According to r²SCAN, Fe9ZnGe2 (space group P4/mmm, tetragonal) has a magnetic moment per atom of 1.8 μB per atom. At the r²SCAN level, Mg3VNiCu (space group F-43m, cubic) shows a magnetic moment per atom of 0.2 μB per atom. According to r²SCAN, GdNi2Si2 (space group I4/mmm, tetragonal) has a magnetic moment per atom of 0.0 μB per atom. According to r²SCAN, Mg2CoRh5B2 (space group P4/mbm, tetragonal) has a magnetic moment per atom of 0.3 μB per atom. According to r2SCAN+rVV10, Pu2HBr3 (space group C2/m, monoclinic) has a magnetic moment per atom of 0.0 μB per atom. At the r2SCAN+rVV10 level, LaN4 (space group I41/amd) shows a magnetic moment per atom of 0.0 μB per atom. According to r2SCAN+rVV10, TaO2(CO2)2 (space group C2/m, monoclinic) has a magnetic moment per atom of 0.1 μB per atom. According to r2SCAN+U+rVV10, NiSb2F12 (space group P-1, triclinic) has a magnetic moment per atom of 0.0 μB per atom. At the SCAN level, Ti3Cu4 (space group I4/mmm, tetragonal) shows a magnetic moment per atom of 0.1 μB per atom. At the r²SCAN level, CrCu3Te3Se (space group R3m, rhombohedral) shows a magnetic moment per atom of 0.1 μB per atom. At the r2SCAN+U level, NiFe2SiO6 (space group Cmcm, orthorhombic) shows a magnetic moment per atom of 0.0 μB per atom. According to rev-vdW-DF2, ScTeBr (space group Pmmn, orthorhombic) has a magnetic moment per atom of 0.0 μB per atom. According to r²SCAN, LaCrFeC2 (space group I-4m2, tetragonal) has a magnetic moment per atom of 0.5 μB per atom. According to r2SCAN+U, KSrNpBr6 (space group P-31c, trigonal) has a magnetic moment per atom of 0.4 μB per atom. At the TM level, a (010)-oriented surface of TaFeGe (space group Pnma, orthorhombic) (3.8 Å thick layer) shows a magnetic moment per atom of 0.4 μB per atom. At the r²SCAN level, NiPt2Cu4 (space group P1, triclinic) shows a magnetic moment per atom of 0.1 μB per atom.